When CsSi3O6(OH) (P2_12_12_1, orthorhombic) is calculated with r2SCAN shifted to the HSE06 gap, the RI at 589 nm (along a) is 1.53, the index of refraction for b-polarized light (589 nm) is 1.53 and the c-axis refractive index at 589 nm is 1.55.
When C6H3ONCl4 (P-1, triclinic) is calculated with r2SCAN+rVV10 shifted to the HSE06 gap, the index of refraction at 57° to the a-axis for a wavelength of 589 nm is 1.66, the n at 589 nm along the indicatrix axis 40° from the crystallographic c axis is 1.79 and the index of refraction at 40° to the a-axis for a wavelength of 589 nm is 2.14.
We ran r2SCAN shifted to the HSE06 gap on triclinic dimagnesium diborate and found that its index of refraction at 29° to the a-axis for a wavelength of 589 nm is 1.58, its n at 589 nm along the indicatrix axis 42° from the crystallographic c axis is 1.64 and its refractive index at 589 nm for light polarized at 46° to b is 1.66.
When C6H5OF (fluorophenol) (P2_1, monoclinic) is calculated with r2SCAN+rVV10 shifted to the HSE06 gap, the n at 589 nm along the indicatrix axis 24° from the crystallographic c axis is 1.64, the index of refraction for b-polarized light (589 nm) is 1.76 and the index of refraction at 41° to the a-axis for a wavelength of 589 nm is 1.95.
We ran r2SCAN+rVV10 shifted to the HSE06 gap on Rb3CeDy3Se8 (R-3m, rhombohedral) and found that its refractive index at 589 nm (E ⊥ c) is 2.64 and its c-axis refractive index at 589 nm is 2.26.
When K3NpO2F5 (I4_1/a, tetragonal) is calculated with r2SCAN shifted to the HSE06 gap, the refractive index at 589 nm (E ⊥ c) is 1.57 and the c-axis refractive index at 589 nm is 1.51.
We ran r2SCAN shifted to the HSE06 gap on K2Li2ZrS4 (C2/m, monoclinic) and found that its c-axis refractive index at 589 nm is 2.31, its RI (589 nm, ⊥ bc plane) is 2.44 and its index of refraction for b-polarized light (589 nm) is 2.56.
When IF7 (iodine(VII) fluoride) (Aea2, orthorhombic) is calculated with r2SCAN+rVV10 shifted to the HSE06 gap, the RI at 589 nm (along a) is 1.50, the index of refraction for b-polarized light (589 nm) is 1.50 and the c-axis refractive index at 589 nm is 1.51.
When Rb2CaMgSb2 (P-4m2, tetragonal) is calculated with r2SCAN+rVV10 shifted to the HSE06 gap, the refractive index at 589 nm (E ⊥ c) is 3.10 and the c-axis refractive index at 589 nm is 3.04.
We ran r2SCAN+rVV10 shifted to the HSE06 gap on Cd2TcBr8 (C2/m, monoclinic) and found that its index of refraction at 19° to the a-axis for a wavelength of 589 nm is 2.31, its refractive index at 589 nm for light polarized at 3° to b is 2.35 and its n at 589 nm along the indicatrix axis 19° from the crystallographic c axis is 2.41.
We ran r2SCAN+U shifted to the HSE06 gap on Cu2CoMn3(PO4)6 (P1, triclinic) and found that its n at 589 nm along the indicatrix axis 6° from the crystallographic c axis is 2.13, its refractive index at 589 nm for light polarized at 53° to b is 2.29 and its index of refraction at 17° to the a-axis for a wavelength of 589 nm is 2.34.
We ran r2SCAN shifted to the HSE06 gap on SrCu2F6 (C2/m) and found that its index of refraction at 39° to the a-axis for a wavelength of 589 nm is 1.42, its n at 589 nm along the indicatrix axis 44° from the crystallographic c axis is 1.47 and its index of refraction for b-polarized light (589 nm) is 1.49.
When MgMn4O8 (Imm2, orthorhombic) is calculated with r2SCAN+U shifted to the HSE06 gap, the RI at 589 nm (along a) is 2.46, the index of refraction for b-polarized light (589 nm) is 2.39 and the c-axis refractive index at 589 nm is 2.29.
When ordered Cs1.5K0.5TlBr3 (C2/m, monoclinic) is calculated with r2SCAN+rVV10 shifted to the HSE06 gap, the refractive index at 589 nm normal to the ab plane is 1.83, the index of refraction for b-polarized light (589 nm) is 1.84 and the RI at 589 nm (along a) is 1.84.
We ran r2SCAN+rVV10 shifted to the HSE06 gap on ZnInGaTe2Se2 (C2, monoclinic) and found that its index of refraction at 22° to the a-axis for a wavelength of 589 nm is 3.16, its index of refraction for b-polarized light (589 nm) is 3.16 and its n at 589 nm along the indicatrix axis 65° from the crystallographic c axis is 3.25.
We ran r2SCAN+rVV10 shifted to the HSE06 gap on Hf3TeBr7 (Cm, monoclinic) and found that its RI at 589 nm (close to the ab-plane normal) is 2.30, its index of refraction at 4° to the a-axis for a wavelength of 589 nm is 2.60 and its index of refraction for b-polarized light (589 nm) is 3.00.
We ran r2SCAN+rVV10 shifted to the HSE06 gap on Ta2OTe4Br10 (P-1, triclinic) and found that its refractive index at 589 nm for light polarized at 37° to b is 2.18, its index of refraction at 23° to the a-axis for a wavelength of 589 nm is 2.56 and its n at 589 nm along the indicatrix axis 51° from the crystallographic c axis is 2.90.
We ran r2SCAN shifted to the HSE06 gap on FrReF6 (R-3m) and found that its refractive index at 589 nm (E ⊥ c) is 1.45 and its c-axis refractive index at 589 nm is 1.48.
We ran r2SCAN+rVV10 shifted to the HSE06 gap on C12H8Br2N2O2Os (Pc, monoclinic) and found that its n at 589 nm along the indicatrix axis 3° from the crystallographic c axis is 1.90, its index of refraction at 589 nm approximately perpendicular to the bc-plane is 2.04 and its index of refraction for b-polarized light (589 nm) is 2.09.
When CsRbUCl6 (P-31c, trigonal) is calculated with r2SCAN+U shifted to the HSE06 gap, the refractive index at 589 nm (E ⊥ c) is 1.64 and the c-axis refractive index at 589 nm is 1.62.
We ran r2SCAN shifted to the HSE06 gap on La2Cr3O12 (Fddd) and found that its RI at 589 nm (along a) is 2.21, its index of refraction for b-polarized light (589 nm) is 2.10 and its c-axis refractive index at 589 nm is 2.09.
We ran r2SCAN+rVV10 shifted to the HSE06 gap on K2PtBr4 (potassium bromoplatinite) (P4/mmm, tetragonal) and found that its refractive index at 589 nm (E ⊥ c) is 1.95 and its c-axis refractive index at 589 nm is 1.71.
When K2ZrO3 (potassium metazirconate) (Pnma, orthorhombic) is calculated with r2SCAN shifted to the HSE06 gap, the RI at 589 nm (along a) is 1.77, the index of refraction for b-polarized light (589 nm) is 1.73 and the c-axis refractive index at 589 nm is 1.79.
When Fr2MnI5 (I4mm, tetragonal) is calculated with r2SCAN+U+rVV10 shifted to the HSE06 gap, the refractive index at 589 nm (E ⊥ c) is 1.61 and the c-axis refractive index at 589 nm is 1.72.